DFT results

formula  symmetry  case  method  result
Ra2AmSnO6  Fm-3m  -  r2SCAN shifted to the HSE06 gap  589 nm absorption coefficient due to k-conserving transitions 0.00 per μm; ideal solar cell efficiency η (thickness L = 0.5 μm, direct absorption) 8.6 %
Ni2FeNb  I4/mmm, no. 139  -  DFT (r2SCAN)  400–700 nm absorption cross section per volume of a sphere in water in the small-particle limit 8.7 μm²/μm³; 700–1350 nm absorption cross section per volume of a sphere in water in the small-particle limit 3.9 μm²/μm³
ZnCu5  Cmmm, no. 65  -  DFT (r2SCAN)  unscreened Drude plasma energy 8.99 eV; lowest principal unscreened plasma frequency 8.80 eV; lowest plasmon frequency 10.42 eV; negative of the ratio of the real to the imaginary part of the permittivity at 633 nm 3.3; absorptance averaged over the solar spectrum in the opaque limit 17 %; T_vis of a 10 nm film 47 %
AlZn2Ag9  P4/mmm, no. 123  neutral antisite silver on the zinc sublattice, 24-atom cell  r2SCAN+D3(BJ)-ATM+SOC  density of states within about 0.4 eV of the Fermi energy 0.267 states/eV per atom